DFT results

Formula & Space group & Functional & Remark & Total magnetic moment per formula unit [μB] \\
\hline
MgCrFe$_{2}$B$_{4}$ & Pmmm & GGA-PBEsol & - & 0.00 \\
KPtIn3 & Pnma & r2SCAN+rVV10 & - & 0.00 \\
Li$_{2}$PbGeTe$_{4}$ & I$\bar{4}$2m & r2SCAN+rVV10 & - & 0.00 \\
Na$_{4}$Hg$_{3}$F$_{13}$ & P$\bar{1}$ & r²SCAN & the magnetic order is undecided & 1.0 \\
Y$_{5}$Sn$_{4}$ & P6$_{3}$/mcm & r²SCAN & - & 0.00 \\
Ta$_{2}$W$_{5}$Mo$_{5}$ & C2/m & r²SCAN & - & 0.00 \\
Fe$_{2}$CrWN$_{4}$ & Cmcm & r²SCAN & - & 0.00 \\
CsLi₂CeCl₆ & R3̄ & HSE & - & 1.0 \\
Eu$_{2}$(SO$_{4}$)$_{3}$ & C2 & r²SCAN & - & 12.00 \\
MgZrOsSn & F$\bar{4}$3m & r²SCAN & - & 0.00 \\
Eu$_{6}$In$_{2}$HCl & Fm$\bar{3}$m & r²SCAN & - & 0.00 \\
SrBeGe$_{2}$S$_{6}$ & I4/mcm & r²SCAN & - & 0.00 \\
Cs$_{2}$Cd$_{2}$AsI$_{3}$ & P$\bar{4}$m2 & r2SCAN+rVV10 & - & 0.00 \\
TlFe$_{3}$Te$_{3}$ & P2$_{1}$/m & r2SCAN+rVV10 & - & 0.00 \\
LiVO$_{2}$ & C2/m & r2SCAN+U & - & 0.00 \\
Nb$_{2}$Ga$_{3}$Al$_{3}$ & P$\bar{4}$m2 & r²SCAN & - & 0.00 \\
CuPdO$_{2}$ & Pmmm & r2SCAN+U & - & 0.00 \\
Cr$_{3}$N & P6$_{3}$22 & GGA-PBEsol & - & 0.00 \\
Cs3Au3Bi2 & R-3m & HSEsol & - & 0.00 \\
Y$_{3}$BO$_{6}$ & Pnma & HSE & - & 0.00 \\
BaCoO3 & Pm-3m & r²SCAN & - & 3.24 \\
BeCdSi$_{2}$As$_{4}$ & I$\bar{4}$ & r²SCAN & - & 0.00 \\
KNO & C2/m & HSE06+D3 & - & 0.00 \\
Ag$_{3}$Ga$_{2}$FeSeS$_{5}$ & P1 & GGA-PBEsol & another spin order may be lower & 4.55 \\
NiCr$_{2}$GeO$_{6}$ & R3 & r2SCAN+U & - & 0.00 \\
NaScTe$_{2}$ & P$\bar{3}$m1 & r²SCAN & - & 0.00 \\
Cs$_{4}$SnTe$_{2}$Se$_{2}$ & Pnma & r²SCAN & - & 0.00 \\
TlIn4S5Br & Pmn21 & r2SCAN+rVV10 & - & 0.00 \\
B2 ScAl & Pm-3m & r²SCAN & - & 0.00 \\
Na$_{6}$(BO$_{4}$)(BO$_{3}$) & Pc & HSE & - & 0.00 \\
CaPd$_{4}$Te$_{2}$ & P4$_{2}$/mnm & r²SCAN & - & 0.00 \\
BiMn3(IO3)(SeO3)7 & P1 & HSE & the magnetic order is undecided & 3.00 \\